{"compound": "Sc₂GeP", "space_group": "I4₁/amd, no. 141", "method": "Meep, on r²SCAN", "extinction ratio of the wire-grid polariser at a wavelength of 193 nm [dB]": 19.5, "wire-grid polarizer transmittance at 193 nm [%]": 27}
{"compound": "CrTi2V2O8", "space_group": "P1", "method": "Meep, on r²SCAN+U with the gap of HSE06", "extinction ratio of the wire-grid polariser at a wavelength of 193 nm [dB]": 45.0, "wire-grid polarizer transmittance at 193 nm [%]": 28}
{"compound": "Ca₃Ga₃Al", "space_group": "Imm2, no. 44", "method": "Meep, on r²SCAN", "extinction ratio of the wire-grid polariser at a wavelength of 193 nm [dB]": 10.2, "wire-grid polarizer transmittance at 193 nm [%]": 25}
{"compound": "Ag4Au5Ga2", "space_group": "Pbam", "method": "Meep, on r²SCAN", "extinction ratio of the wire-grid polariser at a wavelength of 193 nm [dB]": 14.7, "wire-grid polarizer transmittance at 193 nm [%]": 25}
{"compound": "Sb2O3", "space_group": "Pccn", "system": "gap: HSE06, wavelength: 193, period: 100, width: 30, height: 150", "method": "an index that was given by hand", "remark": "with an index that was given by hand", "extinction ratio of the wire-grid polariser at a wavelength of 193 nm [dB]": 49.7, "wire-grid polarizer transmittance at 193 nm [%]": 28, "thin-film refractive index (n) at λ = 193 nm": 2.21, "k (film, λ = 193 nm)": 1.13}